Simulation summary

At the VASP (HSE06 on PBE+U geometries) level, the Ca impurity in a 10 nm Ga17In19N36 layer shows a level position in the gap, Et − E_VBM of 0.5157 eV, an electron capture barrier height of 0.179 eV and a log₁₀ of the SRH-limited carrier lifetime of -7.48 s. According to VASP (HSE06 on PBE+U geometries), Al26Ga10N36 doped with beryllium has a level position in the gap, Et − E_VBM of 0.9081 eV, a log10 of the capture coefficient for holes of -4.93 cm³/s, a PL energy of 2.84 eV and a Cn,rad of 0.182 10⁻¹³ cm³/s. At the VASP (HSE06 on PBE+U geometries) level, the Ba impurity in a 10 nm Ga21In15N36 layer shows a level position in the gap, Et − E_VBM of 1.071 eV, an electron capture barrier height of 0.0424 eV, a log₁₀ of the SRH-limited carrier lifetime of -9.55 s and a η_int at 1000 A/cm² of 0.644 %. According to VASP (PBE+U), Ca in 8 nm of Al2Ga17In17N36 has a level position in the gap, Et − E_VBM of 0.5296 eV, an electron capture barrier height of 0.410 eV, a log₁₀ of the SRH-limited carrier lifetime of -4.70 s and a log₁₀ of the internal quantum efficiency ηi at J = 10 A/cm² of 1.90 %. At the VASP (PBE) level, Ga30In6N36 doped with strontium shows a level position in the gap, Et − E_VBM of 0.5164 eV, a log10 of the capture coefficient for holes of -6.41 cm³/s, a DLTS peak temperature Tm of 242 K and a PL energy of 1.80 eV. At the VASP (PBE) level, Ca in Al10Ga26N36 shows a level position in the gap, Et − E_VBM of 0.5117 eV, a classical barrier for hole capture of 0.0764 eV, a DLTS peak temperature Tm of 231 K and a Cn,rad of 0.862 10⁻¹³ cm³/s. According to VASP (PBE+U), As in GaN has a level position in the gap, Et − E_VBM of 0.2697 eV, a classical barrier for hole capture of 0.00325 eV, a log10 of the capture coefficient for holes of -6.29 cm³/s and a PL energy of 2.80 eV. According to HSE06 with charge correction, and PBE+U band edges corrected to HSE06, Ca–O in AlN has a level position in the gap, Et − E_VBM of 0.7626 eV.